compound	symmetry	functional	unit cell volume (20 atoms) [Å³]
F₆K₃Lu	P2₁/c	r2SCAN0	359.2